Computed values

lithium tin iodide (LiSn3I8) in R-3m, #166 by r2SCAN+rVV10 → states at the Fermi level per eV per atom of its element (Sn 5s) 0.75, states at the Fermi level per eV per atom of its element (Sn 5p) 0.034, states at the Fermi level per eV per atom of its element (I 5p) 0.81
calcium lanthanum manganese oxide (CaLa2Mn3O9) in P-3c1, #165 by r2SCAN+U → states at the Fermi level per eV per atom of its element (Ca 3d) 0.004, states at the Fermi level per eV per atom of its element (La 5d) 0.005, states at the Fermi level per eV per atom of its element (La 4f) 0.002, states at the Fermi level per eV per atom of its element (Mn 3d) 0.24, states at the Fermi level per eV per atom of its element (O 2p) 0.057
NdFe4Sb12 skutterudite by r2SCAN → states at the Fermi level per eV per atom of its element (Nd 5d) 0.34, states at the Fermi level per eV per atom of its element (Fe 3d) 0.46, states at the Fermi level per eV per atom of its element (Sb 5s) 0.012, states at the Fermi level per eV per atom of its element (Sb 5p) 0.093
scandium copper germanide (Sc2CuGe) in P2_1/m, #11 by r2SCAN → states at the Fermi level per eV per atom of its element (Sc 3d) 0.93, states at the Fermi level per eV per atom of its element (Cu 3d) 0.098, states at the Fermi level per eV per atom of its element (Ge 4s) 0.010, states at the Fermi level per eV per atom of its element (Ge 4p) 0.099
titanium platinum oxide (Ti4Pt2O) in Fd-3m, #227 by r2SCAN → states at the Fermi level per eV per atom of its element (Ti 3d) 1.09, states at the Fermi level per eV per atom of its element (Pt 5d) 0.34, states at the Fermi level per eV per atom of its element (O 2p) 0.037
europium disilicide in I4_1/amd, #141 by r2SCAN → states at the Fermi level per eV per atom of its element (Eu 5d) 0.24, states at the Fermi level per eV per atom of its element (Eu 4f) 0.38, states at the Fermi level per eV per atom of its element (Si 3p) 0.13
Ti-Fe-Pd compound TiFePd2 in P4/mmm, #123 by r2SCAN → states at the Fermi level per eV per atom of its element (Ti 3d) 0.74, states at the Fermi level per eV per atom of its element (Fe 3d) 0.64, states at the Fermi level per eV per atom of its element (Pd 4d) 0.19
YPd8P2 in C2/m by r2SCAN → states at the Fermi level per eV per atom of its element (Y 4d) 0.37, states at the Fermi level per eV per atom of its element (Pd 4d) 0.30, states at the Fermi level per eV per atom of its element (P 3p) 0.42